MACE-MPA-0 (machine-learned potential) gives RbO in Immm a cell volume V (8 atoms) of 184.9 Å³ and a volume per atom of 23.12 Å³.
r2SCAN+rVV10 gives SnFBr in P2_1/m a volume of the unit cell of 151.6 Å³ and a number of atoms in the cell of 6.
r²SCAN predicts that SrIn4 in C2/m has a unit-cell volume (Z = 2) of 291.8 Å³.
r²SCAN predicts that SrPt4Ge2 in P4_2/mnm has a unit cell volume of 248.5 Å³, a number of atoms in the cell of 14 and a volume per atom of 17.75 Å³.